La2TiO5 (lanthanum titanium oxide) in Cmcm / DFT-HSE06 / unit cell volume (Z = 4) 505.9 Å³ / volume per atom 15.81 Å³
InS in R-3m / rVV10 / conventional cell volume (hexagonal axes, Z = 6) 329.4 Å³
Al3SbAs2 in P3m1 / DFT (LDA) / unit cell volume 145.6 Å³ / number of formula units Z 1 / volume per atom 24.27 Å³
γ-CuTi-type TiAg / AM05 / conventional cell volume (Z = 2) 66.48 Å³
Ba4Ag3Ge20 (barium silver germanide) in Pm-3n / SCAN / cell volume (54 atoms) 1271 Å³
tungsten in Im-3m / EAM (force field) / volume of the conventional unit cell 30.96 Å³ / number of atoms in the cell 2
WC-type molybdenum monocarbide / DFT-PBE / volume of the conventional unit cell (2 atoms) 20.83 Å³
LaAsTe3 in P21/m / DFT (LDA) / cell volume (10 atoms) 292.7 Å³ / volume per atom 29.27 Å³
HfTaGeO6 in Imm2 / DFT-PBEsol / volume of the conventional unit cell (Z = 2) 183.0 Å³
Zn3Si2As6H4 in Fdd2 / r2SCANh / unit-cell volume (Z = 8) 2212 Å³
intermetallic RuCu7 in Fm-3m / GFN1-xTB (tight binding) / volume of the unit cell (32 atoms) 443.9 Å³
Al4B3As7 in R3m / DFT-r2SCAN / cell volume (hexagonal axes, Z = 3) 797.4 Å³